Computed values

compound, space group, theory, net magnetic moment per formula unit [μB]
monoclinic cobalt scandium selenide (CoSc₆Se₅), C2/m, r2SCAN, 0.00